Simulation summary

At the r²SCAN level, SrAgAl2 (R3m) shows a field gradient Vzz (Sr) of -2.73 ×10²¹ V/m², a field gradient's asymmetry (Sr) of 0.00, a quadrupole coupling size (Sr) of 20.2 MHz, a highest NQR line (Sr) of 3.36 MHz, a field gradient Vzz (Ag) of 9.04 ×10²¹ V/m² and a field gradient's asymmetry (Ag) of 0.00.

According to r²SCAN, Mg2Ni5GeB2 (P4/mbm) has a field gradient Vzz (Mg) of 1.05 ×10²¹ V/m², a field gradient's asymmetry (Mg) of 0.03, a quadrupole coupling size (Mg) of 5.04 MHz, a highest NQR line (Mg) of 1.51 MHz, a field gradient Vzz (Ge) of 6.48 ×10²¹ V/m² and a field gradient's asymmetry (Ge) of 0.00.

At the r²SCAN level, Al3Nb12Ti (Pmmm, orthorhombic) shows a field gradient Vzz (Ti) of -0.57 ×10²¹ V/m², a field gradient's asymmetry (Ti) of 0.72, a quadrupole coupling size (Ti) of 3.43 MHz and a highest NQR line (Ti) of 0.693 MHz.

At the r2SCAN+U level, hedenbergite (CaFeO6Si2) shows a field gradient Vzz (Ca) of 3.85 ×10²¹ V/m², a field gradient's asymmetry (Ca) of 0.88, a quadrupole coupling size (Ca) of 3.80 MHz, a highest NQR line (Ca) of 0.746 MHz, a field gradient Vzz (Fe) of 19.2 ×10²¹ V/m² and a field gradient's asymmetry (Fe) of 0.22.

At the r²SCAN level, NbSbSi (P4/nmm, tetragonal) shows a field gradient Vzz (Nb) of -5.82 ×10²¹ V/m², a field gradient's asymmetry (Nb) of 0.00, a quadrupole coupling size (Nb) of 45.0 MHz, a highest NQR line (Nb) of 7.51 MHz, a field gradient Vzz (Si) of -4.92 ×10²¹ V/m² and a field gradient's asymmetry (Si) of 0.00.

According to r2SCAN+rVV10, AgCl3NaRb (P2_1/m, monoclinic) has a field gradient Vzz (Rb) of 2.00 ×10²¹ V/m², a field gradient's asymmetry (Rb) of 0.42, a quadrupole coupling size (Rb) of 6.45 MHz, a highest NQR line (Rb) of 3.32 MHz, a field gradient Vzz (Na) of -0.39 ×10²¹ V/m² and a field gradient's asymmetry (Na) of 0.86.

According to r²SCAN, Au2Sc2Zr (P4/mbm, tetragonal) has a field gradient Vzz (Sc) of -1.57 ×10²¹ V/m², a field gradient's asymmetry (Sc) of 0.29, a quadrupole coupling size (Sc) of 8.37 MHz, a highest NQR line (Sc) of 1.78 MHz, a field gradient Vzz (Zr) of 6.21 ×10²¹ V/m² and a field gradient's asymmetry (Zr) of 0.00.

According to r²SCAN, CdClS2Sb (Pnma, orthorhombic) has a field gradient Vzz (Cl) of -8.12 ×10²¹ V/m², a field gradient's asymmetry (Cl) of 0.36, a quadrupole coupling size (Cl) of 16.0 MHz and a highest NQR line (Cl) of 8.19 MHz.

At the r²SCAN level, CF2ScY (P3m1, trigonal) shows a field gradient Vzz (C) of -0.125 ×10²¹ V/m² and a field gradient's asymmetry (C) of 0.00.

According to r²SCAN, NiPt8Ru2 (C2/m, monoclinic) has a field gradient Vzz (Ni) of 4.89 ×10²¹ V/m², a field gradient's asymmetry (Ni) of 0.55, a quadrupole coupling size (Ni) of 19.1 MHz, a highest NQR line (Ni) of 10.0 MHz and a field gradient's asymmetry (Ru) of 0.67.

At the r²SCAN level, RhRuSi2 (Cm, monoclinic) shows a field gradient Vzz (Ru) of -4.90 ×10²¹ V/m², a field gradient's asymmetry (Ru) of 0.44, a quadrupole coupling size (Ru) of 54.5 MHz, a highest NQR line (Ru) of 15.8 MHz, a field gradient Vzz (Rh) of 5.21 ×10²¹ V/m² and a field gradient's asymmetry (Rh) of 0.76.

At the r²SCAN level, C3K5N6 (Im-3m, cubic) shows a field gradient Vzz (C) of -3.95 ×10²¹ V/m², a field gradient's asymmetry (C) of 0.00, a field gradient Vzz (N) of -0.06 ×10²¹ V/m², a field gradient's asymmetry (N) of 0.00, a quadrupole coupling size (N) of 0.031 MHz and a highest NQR line (N) of 0.023 MHz.

At the r²SCAN level, BaCoLa2Mg (P4/mmm, tetragonal) shows a field gradient Vzz (Co) of -9.34 ×10²¹ V/m², a field gradient's asymmetry (Co) of 0.00, a quadrupole coupling size (Co) of 94.9 MHz and a highest NQR line (Co) of 20.3 MHz.

According to r2SCAN+rVV10, Sn4SbTe3 (I4/mmm) has a field gradient Vzz (Sb) of -8.23 ×10²¹ V/m², a field gradient's asymmetry (Sb) of 0.00, a quadrupole coupling size (Sb) of 108 MHz and a highest NQR line (Sb) of 32.4 MHz.

According to r2SCAN+rVV10, C28H28CoN2O12 (P-1, triclinic) has a field gradient Vzz (N) of -2.08 ×10²¹ V/m², a field gradient's asymmetry (N) of 0.12, a quadrupole coupling size (N) of 1.03 MHz, a highest NQR line (N) of 0.805 MHz, a field gradient Vzz (Co) of 11.0 ×10²¹ V/m² and a field gradient's asymmetry (Co) of 0.22.

According to r²SCAN, Ba3Sc2O5Te (P4/mmm) has a field gradient Vzz (Sc) of 5.53 ×10²¹ V/m², a field gradient's asymmetry (Sc) of 0.00, a quadrupole coupling size (Sc) of 29.4 MHz, a highest NQR line (Sc) of 6.31 MHz, a field gradient Vzz (Te) of 17.6 ×10²¹ V/m² and a field gradient's asymmetry (Te) of 0.00.

According to r2SCAN+rVV10, H2INaS (Pmma, orthorhombic) has a field gradient Vzz (I) of -2.73 ×10²¹ V/m², a field gradient's asymmetry (I) of 0.02, a quadrupole coupling size (I) of 45.5 MHz and a highest NQR line (I) of 13.6 MHz.

According to r²SCAN, K2AlH4F (P4/mmm) has a field gradient Vzz (K) of 1.44 ×10²¹ V/m², a field gradient's asymmetry (K) of 0.12, a quadrupole coupling size (K) of 2.09 MHz, a highest NQR line (K) of 1.05 MHz, a field gradient Vzz (Al) of 5.23 ×10²¹ V/m² and a field gradient's asymmetry (Al) of 0.00.

According to r²SCAN, FO2Sb (Cc, monoclinic) has a field gradient Vzz (Sb) of -15.1 ×10²¹ V/m², a field gradient's asymmetry (Sb) of 0.94, a quadrupole coupling size (Sb) of 198 MHz, a highest NQR line (Sb) of 53.0 MHz, a field gradient Vzz (F) of 17.2 ×10²¹ V/m² and a field gradient's asymmetry (F) of 0.22.

At the r²SCAN level, AlCCo2Sc (Cmcm, orthorhombic) shows a field gradient Vzz (Sc) of -0.65 ×10²¹ V/m², a field gradient's asymmetry (Sc) of 0.20, a quadrupole coupling size (Sc) of 3.47 MHz, a highest NQR line (Sc) of 0.741 MHz, a field gradient Vzz (Co) of 5.00 ×10²¹ V/m² and a field gradient's asymmetry (Co) of 0.84.

At the r²SCAN level, Na2Tl2OsO6 (C2/m) shows a field gradient Vzz (Na) of -0.58 ×10²¹ V/m², a field gradient's asymmetry (Na) of 0.96, a quadrupole coupling size (Na) of 1.45 MHz, a highest NQR line (Na) of 0.829 MHz, a field gradient Vzz (Tl) of -12.0 ×10²¹ V/m² and a field gradient's asymmetry (Tl) of 0.18.

According to r²SCAN, AlCuV2 (P4/mmm, tetragonal) has a field gradient Vzz (V) of -0.79 ×10²¹ V/m², a field gradient's asymmetry (V) of 0.19, a quadrupole coupling size (V) of 0.990 MHz, a highest NQR line (V) of 0.211 MHz, a field gradient Vzz (Cu) of -5.33 ×10²¹ V/m² and a field gradient's asymmetry (Cu) of 0.00.

According to r²SCAN, Se3Y4Zn (Pm-3m, cubic) has a field gradient Vzz (Zn) of 0.00 ×10²¹ V/m², a field gradient Vzz (Se) of 4.37 ×10²¹ V/m² and a field gradient's asymmetry (Se) of 0.00.

At the r²SCAN level, HfTi5C4 (C2/m) shows a field gradient Vzz (Hf) of 3.07 ×10²¹ V/m², a field gradient's asymmetry (Hf) of 0.21, a quadrupole coupling size (Hf) of 250 MHz and a highest NQR line (Hf) of 53.3 MHz.